Within vdW-DF, antiferrodistortive TiSrO$_{3}$ is found to have a conventional cell volume of 251.5 Å³ and a number of atoms in the cell of 20.
Within PET-OMAD-S (machine-learned potential), AlB2-type ScB$_{2}$ is found to have a volume of the unit cell (3 atoms) of 29.48 Å³ and a volume per atom of 9.828 Å³.
Within r2SCAN+rVV10, Ni3GeS5 in R-3m is found to have a volume of the unit cell (hexagonal axes) of 3506 Å³ and a number of atoms in the cell of 216.
Mg$_{2}$BaP$_{2}$ in Fddd was studied in PBEsol, where its unit cell volume equals 995.4 Å³, its number of atoms in the cell equals 40 and its volume per atom equals 24.89 Å³.